Simulation summary

When V4Mo5 (I4/mmm) is calculated with PET-OMat-S (machine-learned potential), the unit cell volume (18 atoms) is 264.0 Å³. We ran r2SCAN meta-GGA on AlCuMg2Se4 (I-42m, No. 121) and found that its volume of the conventional unit cell is 381.4 Å³ and its number of atoms in the cell is 16. When Ag3Cu3Sn2 (Pmm2, No. 25) is calculated with PET-MAD-S 1.6 (machine-learned potential), the unit-cell volume is 132.3 Å³, the number of atoms in the cell is 8 and the volume per atom is 16.54 Å³. We ran HSE06+D3 on SiTe (R3m) and found that its volume of the conventional unit cell (hexagonal axes) is 138.2 Å³ and its number of formula units Z is 3. When Au7In6Sb2 (P-3m1) is calculated with DFT (PBEsol), the unit cell volume is 339.3 Å³ and the number of atoms in the cell is 15. When MgPt (P4/mmm) is calculated with r2SCAN meta-GGA, the unit-cell volume (2 atoms) is 30.92 Å³. When Mg2SSe (P3m1, No. 156) is calculated with DFT (PBEsol), the cell volume V is 97.07 Å³ and the number of formula units Z is 1. We ran r2SCAN meta-GGA on In2Ga3As3Sb2 (Imm2) and found that its conventional cell volume is 547.7 Å³, its number of atoms in the cell is 20 and its volume per atom is 27.38 Å³. We ran r2SCAN meta-GGA on Ba4TaV3O12 (Immm) and found that its unit cell volume (Z = 2) is 512.4 Å³. When EuO2Ra (R-3m, No. 166) is calculated with r2SCAN meta-GGA, the cell volume (hexagonal axes) is 231.2 Å³ and the number of formula units Z is 3. We ran rigid-ion Morse (force field) on Zn2TiSnO6 (R3) and found that its cell volume (hexagonal axes, 30 atoms) is 316.8 Å³ and its volume per atom is 10.56 Å³. When CdTe3Zn2 (Cmc21, No. 36) is calculated with vdW-DF3-opt1, the cell volume (Z = 4) is 724.7 Å³. When ordered Cd0.5Zn0.5Se (Pmc21, No. 26) is calculated with DFT (PBEsol), the volume of the conventional unit cell (8 atoms) is 200.3 Å³. We ran r2SCAN meta-GGA on BaGaGe (P-6m2) and found that its conventional cell volume (Z = 1) is 83.30 Å³. When GePt2SiTa2 (Pm, No. 6) is calculated with DFT (PBEsol), the unit cell volume is 93.31 Å³ and the number of formula units Z is 1. We ran HSEsol on AlBiHRb (P3m1, No. 156) and found that its unit cell volume (4 atoms) is 109.1 Å³. We ran r2SCAN meta-GGA on B2Nb4SiTi (I4/mcm, No. 140) and found that its cell volume (Z = 4) is 445.4 Å³. We ran r2SCAN meta-GGA on Li2TlNpO6 (R3) and found that its unit cell volume (hexagonal axes, Z = 3) is 362.7 Å³ and its volume per atom is 12.09 Å³. We ran LDA+U on TeCrO6 (Pm) and found that its cell volume V is 106.8 Å³, its number of formula units Z is 1 and its volume per atom is 13.35 Å³. When HfTaSe2Te2 (Pm) is calculated with PBE+D3(BJ), the conventional cell volume is 146.8 Å³, the number of formula units Z is 1 and the volume per atom is 24.47 Å³. When As2In3P (Imm2, No. 44) is calculated with SevenNet-0 (machine-learned potential), the cell volume is 340.1 Å³ and the number of formula units Z is 2. When CCdN2 (I-4m2, No. 119) is calculated with r2SCAN meta-GGA, the volume of the unit cell is 133.8 Å³, the number of formula units Z is 2 and the volume per atom is 16.72 Å³. When CoPt2 (C2/m, No. 12) is calculated with r2SCAN meta-GGA, the volume of the conventional unit cell is 593.9 Å³ and the number of formula units Z is 14. When Ge4Lu3Sc (Cm, No. 8) is calculated with PET-OMat-S (machine-learned potential), the conventional cell volume is 335.4 Å³ and the number of formula units Z is 2.